Compound, Symmetry, Theory, Average imaginary part of the interband relative permittivity (800–2500 nm)
ScZr₂Co, "Pnma, no. 62", r2SCAN meta-GGA, 44
Ba₂Ga₅Ge₃, "Ibam, no. 72", r2SCAN meta-GGA, 29
PdCuAu, "Cmcm, no. 63", r2SCAN meta-GGA, 21
Ba₂FeCmO₆, "Fm3̄m, no. 225", r2SCAN+U, 7.7
HfGe, "P6₃/mmc, no. 194", r2SCAN meta-GGA, 33
Sc₃Rh₂In₄, "P6̄, no. 174", r2SCAN meta-GGA, 27
TiV₃Al₂C₂, "P3m1, no. 156", r2SCAN meta-GGA, 28
CoPd₆Au, "P4/mmm, no. 123", r2SCAN meta-GGA, 43
VFeCu, "Cmcm, no. 63", r2SCAN meta-GGA, 36
CaMg₁₄Hf, "P4/mmm, no. 123", r2SCAN meta-GGA, 66
ordered Zr₀.₇₅Ti₀.₂₅, "P6₃/mmc, no. 194", r2SCAN meta-GGA, 46
YbIr₃B₂, "P6/mmm, no. 191", r2SCAN meta-GGA, 22
Ca₃YSb₂, "Immm, no. 71", r2SCAN+rVV10, 5.8
Hf₄InGaC₂, "P6̄m2, no. 187", r2SCAN meta-GGA, 20
La₃Pt₄Cu₂, "C2/m, no. 12", r2SCAN meta-GGA, 26
La2RhGe, P21/m, r2SCAN meta-GGA, 25
Zr₅Ge₃B, "P6₃/mcm, no. 193", r2SCAN meta-GGA, 22
SmOs2Si2, I4/mmm, r2SCAN meta-GGA, 23
TiGaAl, "I4₁/amd, no. 141", r2SCAN meta-GGA, 39
VFePt₆, "P4/mmm, no. 123", r2SCAN meta-GGA, 54
NbRuRhAu, "Pmmm, no. 47", r2SCAN meta-GGA, 42
Sc6Sn2O, P-3m1, r2SCAN meta-GGA, 21
TaPdSe₅, "Cmcm, no. 63", r2SCAN+rVV10, 22
LaMgGa₂, "Pnma, no. 62", r2SCAN meta-GGA, 25
Pd₃Cu₃In₂, "Pmmm, no. 47", r2SCAN meta-GGA, 40
Ti₄MoC₄N, "R3̄m, no. 166", r2SCAN meta-GGA, 32
BaAg₂AlS₄, "I222, no. 23", r2SCAN meta-GGA, 5.7
YMgAl₃, "Cmcm, no. 63", r2SCAN meta-GGA, 45
La₂AgAu₃Si₄, "P4̄m2, no. 115", r2SCAN meta-GGA, 28
Ba2InBiSb, P21/m, r2SCAN+rVV10, 5.4
NbV₂Al₄, "I4/mmm, no. 139", r2SCAN meta-GGA, 22
Pt₅SiAs, "P4/mmm, no. 123", r2SCAN meta-GGA, 42